First-principles data

## La2Pd21Si6 (space group Fm-3m)
DFT (r2SCAN) results
mean atomic volume: 15.8 Å3/atom